DFT results

Mg2ZrTiO6 (No. 146) (+2% biaxial strain in the (11-20) plane) was studied in HSE06+BSE, where its binding energy of the lowest zero-momentum exciton equals 1.118 eV, its first bright exciton energy E_X equals 4.419 eV, its onset energy of strong light absorption (abs. coeff. 10/μm) equals 4.386 eV, its 589 nm reflectivity equals 14.23 % and its n(589 nm) equals 2.211.

ZnHfO3 (No. 161) was studied in r2SCAN, where its modulus of rigidity (G) equals 83 GPa and its Young modulus equals 217 GPa.

Within r2SCAN, RhPdZn6 (Fmmm) is found to have a real permittivity ε′ at 633 nm of -14 and an absorptive part ε_2 of the complex permittivity for 633 nm light of 14.

Rb6O2Se (C2/m) was studied in r2SCAN+rVV10, where its hole effective mass along [010] equals 3.2 mₑ and its hole effective mass along the a axis equals 9.8 mₑ.

Within r2SCAN, LiBaGe2 (No. 62) is found to have an electron-phonon coupling strength of 0.22, a share of the total EPC constant due to the three lowest-frequency phonon branches of 8 %, a superconducting transition temperature of 0.00 K, an anisotropic superconducting transition temperature of 0.00 K, a renormalized Sommerfeld coefficient γ_0(1 + λ_ep) of 2.3 mJ/(K² mol of formula units) and a spin-summed density of states at the Fermi energy of 0.20 per eV per atom.

C7H5KO5S (P-1) was studied in r2SCAN+rVV10, where its energy above hull (E_hull) equals 168 meV per atom, its cohesive energy equals 5.11 eV atom⁻¹ and its density ρ equals 1.93 g/cm³.

A (100)-oriented surface of TaMoN (No. 129) (outermost layer TaMoN, subsurface TaMoN) was studied in r2SCAN, where its work function equals 3.84 eV.

Within r2SCAN+rVV10, Cs5Am2S4AtCl8 (No. 71) is found to have a Cs 5p orbital occupancy per atom of 6.0, a band center ε_5p − E_VBM of occupied Cs states of -7.01 eV, an Am 6d orbital occupancy per atom of 2.0, an Am 5f orbital occupancy per atom of 6.3, a band center ε_5f − E_VBM of occupied Am states of -0.77 eV and a S 3p orbital occupancy per atom of 4.2.

Within HSE06, GaAsO4 (No. 65) (remark: doubtful: two programs disagree under PBEsol) is found to have a calculated VBM–CBM gap of 2.97 eV.

Within r2SCAN, Mn3Ir (No. 194) is found to have a pressure coefficient of the highest-frequency mode of 2.6 cm-1/GPa, a γ_i of the highest-frequency mode of 1.28, a lowest Grüneisen parameter among modes from 50 cm-1 upward of 0.1 and an elastic bulk modulus of 134 GPa.

SrMgRh (No. 189) was studied in r2SCAN, where its 450 nm reflectance equals 54 %, its 550 nm reflectance equals 52 %, its 633 nm reflectance equals 56 % and its 650 nm reflectance equals 57 %.

Within r2SCAN + SOC, C9H15ClN2O3 (No. 4) is found to have a SOC-induced valence-band spin splitting of 0.00 meV and an energy separation of the spin-split conduction bands of 0.00 meV.